According to r²SCAN, Ca$_{3}$Ce$_{2}$NpN$_{6}$ (calcium cerium neptunium nitride) (C2/m, No. 12) has a volume of the unit cell (24 atoms) of 373.7 Å³.
According to PBE, BaHfInSi$_{2}$ (barium hafnium indium silicide) (Cmmm, No. 65) has a unit cell volume of 490.4 Å³ and a number of formula units Z of 4.
At the SCAN level, SnSi$_{13}$ (tin silicide) (R3, No. 146) shows a conventional cell volume (hexagonal axes) of 875.1 Å³, a number of atoms in the cell of 42 and a volume per atom of 20.84 Å³.
At the PET-OMat-S (machine-learned potential) level, Pb3Au2Zn2P4 (P-3m1) shows a conventional cell volume of 244.2 Å³, a number of atoms in the cell of 11 and a volume per atom of 22.20 Å³.
According to r²SCAN+SOC, intermetallic TaWCu$_{2}$Rh$_{2}$ (Imm2, No. 44) has a unit cell volume (Z = 2) of 168.2 Å³.
At the r²SCAN level, ZrWSiGe$_{3}$ (C2, No. 5) shows a unit cell volume (12 atoms) of 195.2 Å³.
According to PBE, ZnMgGeO$_{4}$ (C2/m, No. 12) has a unit cell volume of 322.8 Å³ and a number of formula units Z of 4.
At the r²SCAN+rVV10 level, AlSe$_{2}$ (aluminum selenide) (C2/m, No. 12) shows a conventional cell volume (Z = 4) of 268.5 Å³.